First-principles data

Calculations on MnCoAsF [P21/c] with r²SCAN+rVV10 yield a unit cell volume (Z = 16) of 905.0 Å³. Calculations on zircon-type cerium(IV) orthosilicate with HSE06 hybrid DFT yield a cell volume V of 300.2 Å³ and a number of formula units Z of 4.